First-principles data

vdW-DF-cx gives WMoN2F2 (P-6m2) a cell volume of 71.33 Å³ and a number of atoms in the cell of 6. PET-OMAD-S (machine-learned potential) predicts that AuTlSe2 (I-4m2) has a cell volume of 194.7 Å³ and a number of atoms in the cell of 8. PET-OMAD-S (machine-learned potential) gives Ga6NSb2PAs2 (Pm) a cell volume (12 atoms) of 262.5 Å³. r²SCAN predicts that RbBiS2 (R-3m) has a cell volume (hexagonal axes) of 346.2 Å³ and a number of formula units Z of 3. r2SCAN0 gives BeMgGe2As4 (I-42m) a cell volume (Z = 2) of 347.1 Å³ and a volume per atom of 21.69 Å³. r²SCAN predicts that Zr3Ag (Pm-3m) has a cell volume of 85.08 Å³ and a number of formula units Z of 1. PBE predicts that Ba3Al3SiGe2 (R32) has a cell volume (hexagonal axes, 27 atoms) of 765.7 Å³ and a volume per atom of 28.36 Å³. vdW-DF3-opt1 gives GePSe (P-1) a cell volume of 137.5 Å³ and a number of formula units Z of 2.